Simulation summary

Task: estimate the r²SCAN result for the (010) surface of MgAl2SiN4 in Pmn21.
Answer: r²SCAN adsorption energy E_ads of molecularly adsorbed CH4 -0.21 eV